Calculated properties

r²SCAN+rVV10 run on ScGeSe3 (Cmc21), +1% biaxial strain in the (010) plane finished: distance from Se to its farthest first-shell neighbor = 3.049 Å, lattice strain perpendicular to the (010) planes = -0.805 %